DFT results

| Formula | Symmetry | Functional | Remark | Total spin moment [μB per formula unit] |
|---|---|---|---|---|
| Y2S3 | Pnma | r²SCAN+rVV10 | - | 0.00 |
| thallium scandium molybdenum oxide (TlScMo2O8) | P-3m1 | r²SCAN+rVV10 | - | 0.00 |
| YSbSe3 | Pnma | r²SCAN+rVV10 | - | 0.00 |
| platinum ruthenium cobalt silicide (PtRu2CoSi4) | Pm | MS2 | - | 0.22 |
| SrW3 intermetallic | P-3m1 | DFT (r2SCAN) | the magnetic order is undecided | 0.00 |
| thorium cadmium arsenide (Th3CdAs2) | Cmcm | r²SCAN+rVV10 | - | 0.00 |
| Fe2CoNi | P4/mmm | DFT-LDA | - | 7.73 |
| GaSn7 | P-43m | DFT (r2SCAN) | - | 0.00 |